Calculated properties

We ran r2SCAN on a Sc0.9Ta0.1O1.6/4H-SiC gate stack (remark: a learned potential made the glass) and found that its insulator density is 4.16 g/cm3 and its optical permittivity of the dielectric is 4.10.